First-principles data

orthorhombic B2Ru was studied in DFT-PBEsol, where its conventional cell volume equals 53.08 Å³, its number of formula units Z equals 2 and its volume per atom equals 8.847 Å³.
Within PET-OMat-S (machine-learned potential), Ca3La3PdPt2Rh3 (space group C2) is found to have a unit cell volume of 570.0 Å³, a number of formula units Z of 2 and a volume per atom of 23.75 Å³.
Within Tersoff (force field), Ge3Si5 (space group P1) is found to have a unit-cell volume of 154.1 Å³ and a number of atoms in the cell of 8.
Within DFT (r2SCAN), CuGaAl (space group F-43m) is found to have a unit cell volume (Z = 4) of 188.3 Å³.